Calculated properties

With rVV10, we obtain for HfSnPtSe6 (space group Cm, monoclinic) a unit cell volume of 450.4 Å³, a number of formula units Z of 2 and a volume per atom of 25.02 Å³.
With r2SCAN+D3(BJ), we obtain for Ta2W2S7Se (space group P3m1, trigonal) a unit cell volume of 228.3 Å³ and a number of atoms in the cell of 12.
With SevenNet-l3i5 (machine-learned potential), we obtain for In2Al2PSb3 (space group Pmm2) a unit cell volume of 243.3 Å³ and a number of formula units Z of 1.
Calculations on C2H3AgClN (space group P21/m, monoclinic) with HSE06+D3(BJ) yield a unit cell volume of 218.7 Å³ and a number of atoms in the cell of 16.